Simulation summary

* rhombohedral octalithium stannate (Li8SnO6) [R-3, rhombohedral], holes in the valence band: r2SCAN+SOC Seebeck coefficient at 600 K (doping 1e+18 per cm³) 860 μV/K, Seebeck coefficient at 600 K (doping 1e+19 per cm³) 661 μV/K, Seebeck coefficient at 600 K (doping 1e+20 per cm³) 463 μV/K, Seebeck coefficient at 600 K (doping 1e+21 per cm³) 267 μV/K
* tetragonal AlHg2CuSe4 [I-4, tetragonal], holes in the valence band: r2SCAN+SOC (remark: The undoped crystal's own electrons and holes change the coefficient by 10 μV/K or more up to 10¹⁸ per cm³ at 300 K, up to 10¹⁹ at 600 K and up to 10²⁰ at 900 K, and the second set's often at heavier doping and lower temperature too. Those values, of which some even have their sign reversed, hang on the gap, and on giving electrons and holes the same relaxation time. r2SCAN usually makes a gap too narrow. HSE06 gives these bands a gap of 0.82 eV) Seebeck coefficient at 600 K (doping 1e+18 per cm³) -98 μV/K, Seebeck coefficient at 600 K (doping 1e+19 per cm³) 153 μV/K, Seebeck coefficient at 600 K (doping 1e+20 per cm³) 289 μV/K, Seebeck coefficient at 600 K (doping 1e+21 per cm³) 135 μV/K